Calculated properties

According to GGA-PBEsol, Cs4AuAgAs2 in C2/m has a volume of the unit cell of 557.9 Å³ and a number of formula units Z of 2. According to GGA-PBE, TiFeCo2Al2 in P-3m1 has a cell volume V of 72.24 Å³ and a number of atoms in the cell of 6. According to r²SCAN, MnInAl2 in P4/nmm has a unit-cell volume of 1256 Å³ and a number of formula units Z of 18. According to r²SCAN, Ba3SrGe2O8 in Amm2 has a cell volume V of 404.5 Å³ and a number of formula units Z of 2. According to HSE, Ta5Cu in P4/mmm has a conventional cell volume (Z = 1) of 102.5 Å³. At the rVV10 level, BaSrTeBr2 in P2/m shows a unit-cell volume of 391.6 Å³ and a number of formula units Z of 2. According to r²SCAN, BaAl2 in P6/mmm has a unit cell volume (3 atoms) of 95.04 Å³. According to r²SCAN, Bi3Th4PaO15 in R3m has a volume of the conventional unit cell (hexagonal axes, Z = 3) of 1042 Å³. At the MEAM (force field) level, PtCu in P-6m2 shows a cell volume (2 atoms) of 27.71 Å³. According to PBE+D3(BJ), CuYTe2 in P-4m2 has a unit cell volume of 101.7 Å³ and a number of atoms in the cell of 4. At the r2SCAN+rVV10 level, LiCaN in Pnma shows a cell volume (Z = 4) of 168.4 Å³ and a volume per atom of 14.03 Å³. At the DFT-LDA level, LiI in Fm-3m shows a unit-cell volume of 196.3 Å³ and a number of atoms in the cell of 8. According to r²SCAN, MgHfPd2 in Cmmm has a unit cell volume of 275.6 Å³ and a number of formula units Z of 4. At the PET-OMat-S (machine-learned potential) level, TaNb2VN4 in R3m shows a volume of the unit cell (hexagonal axes) of 253.5 Å³, a number of formula units Z of 3 and a volume per atom of 10.56 Å³. At the r²SCAN level, Cu2Zn2O3 in C2 shows a unit-cell volume (14 atoms) of 168.0 Å³. According to GGA-PBEsol, MgCu5S3Te3 in P3m1 has a unit cell volume of 251.3 Å³ and a number of formula units Z of 1. According to GGA-PBE, NbTe4 in P4/mcc has a cell volume (Z = 2) of 305.2 Å³. According to WC, BiVO4 in P-4m2 has a unit cell volume of 70.28 Å³ and a number of formula units Z of 1. At the r²SCAN level, LiMgAuSn in F-43m shows a unit cell volume (16 atoms) of 291.7 Å³. At the r²SCAN level, ordered MgTe0.5Se0.5 in R-3m shows a unit cell volume (hexagonal axes, 12 atoms) of 280.4 Å³. According to r²SCAN, V4WCr in P4/mmm has a unit-cell volume (6 atoms) of 80.01 Å³. According to r²SCAN, CuReO4 in P3121 has a volume of the unit cell (18 atoms) of 303.7 Å³. According to HISS, Au9Cu2Ag in Cmmm has a unit-cell volume of 399.6 Å³ and a number of atoms in the cell of 24. According to r²SCAN, Mg2NCl in R-3m has a unit cell volume (hexagonal axes) of 168.2 Å³ and a number of formula units Z of 3. According to rev-vdW-DF2, YAlTe3 in R3m has a volume of the unit cell (hexagonal axes) of 494.9 Å³ and a number of formula units Z of 3. According to GGA-PBEsol, W2MoN3 in P-6m2 has a unit cell volume (Z = 1) of 60.37 Å³. According to PET-OMAD-S (machine-learned potential), Ag2GeSSe2 in Cmc21 has a conventional cell volume (Z = 4) of 565.0 Å³ and a volume per atom of 23.54 Å³. At the GGA-PBEsol level, Cu3CdZn2S6 in P3m1 shows a unit cell volume (12 atoms) of 225.3 Å³. At the r²SCAN level, IrAgB in Fdd2 shows a unit cell volume of 631.7 Å³ and a number of formula units Z of 16. According to HSE, Sr5Mo2N7 in P-1 has a unit-cell volume (28 atoms) of 498.7 Å³. According to GFN1-xTB (tight binding), Al4PAs2Sb in I-4 has a unit cell volume of 357.3 Å³ and a number of formula units Z of 2. At the r2SCAN+rVV10 level, BiOsO4 in C2/c shows a volume of the conventional unit cell of 297.6 Å³ and a number of atoms in the cell of 24.